{"formula": "Fr2LiInCl6", "sg": "Fm-3m", "case": "neutral Li vacancy, 40-atom cell", "xc": "r²SCAN", "remark": "doubtful", "total magnetic moment per cell [Bohr magnetons]": 0.991}
{"formula": "GeSi5N8", "sg": "I-4, #82", "case": "N_i^0, 28-atom cell", "xc": "PBEsol", "total magnetic moment per cell [Bohr magnetons]": 1, "max. atomic spin moment ms [Bohr magnetons]": 0.224}
{"formula": "iodine", "sg": "P2/c, #13", "case": "I_i^0, 32-atom cell", "xc": "HISS", "remark": "doubtful", "total magnetic moment per cell [Bohr magnetons]": 1}
{"formula": "Pb8Sn2S5Se5", "sg": "P-1", "case": "In substituting for Sn, 1 in 4", "xc": "GAM", "remark": "doubtful: the moment doesn't fit the electron count, so bands are partly filled on this k-mesh", "total magnetic moment per cell [Bohr magnetons]": 0.645, "max. atomic spin moment ms [Bohr magnetons]": 0.162}
{"formula": "K2CoV2O7", "sg": "P-421m, #113", "case": "N_O (next to 2 V), 1 in 14", "xc": "vdW-DF2", "total magnetic moment per cell [Bohr magnetons]": 7, "max. atomic spin moment ms [Bohr magnetons]": 2.698}
{"formula": "Ca6GeO8", "sg": "Fm-3m, #225", "case": "Ge_i^0, 30-atom cell", "xc": "r²SCAN+D3(BJ)", "total magnetic moment per cell [Bohr magnetons]": 0.000, "max. atomic spin moment ms [Bohr magnetons]": 0.000}
{"formula": "BaYAgSSe2", "sg": "Cmcm, #63", "case": "Sb_Se, 1 in 12", "xc": "PBEsol", "remark": "doubtful", "total magnetic moment per cell [Bohr magnetons]": 0.251, "max. atomic spin moment ms [Bohr magnetons]": 0.064}
{"formula": "fluorite ceria", "case": "Zn_i^0, 24-atom cell", "xc": "r²SCAN", "total magnetic moment per cell [Bohr magnetons]": 2, "max. atomic spin moment ms [Bohr magnetons]": 0.323}